Calculated properties

formula  space group  functional  result
Ca7InV8O16  C2  HSE  volume of the conventional unit cell (Z = 2) 752.0 Å³
KBrO$_{3}$ (potassium bromate)  #160  r²SCAN  unit-cell volume (hexagonal axes, 15 atoms) 253.7 Å³
CaNiSi$_{2}$  #194  GGA-PBEsol  unit cell volume 134.6 Å³; number of atoms in the cell 8; volume per atom 16.83 Å³
fluorite-type lutetium dihydride  -  r²SCAN  volume of the unit cell 124.5 Å³; number of atoms in the cell 12; volume per atom 10.37 Å³